DFT results

Bi17W3O34 (P1) by r²SCAN+U+rVV10 (remark: the magnetic order is undecided) => magnetic moment per formula unit 1.00 μB
LaNiO₂ (P4/mmm) by HISS (remark: other calculations of this phase find no net moment) => total magnetic moment per formula unit 0.98 μB